Cd2 Cu4 Mn1 Ti6 (I4/mmm, tetragonal)
functional: r2SCAN meta-GGA
B0: 129 GPa

Tl3YF6 (P21/c)
functional: r2SCAN meta-GGA
B0: 32 GPa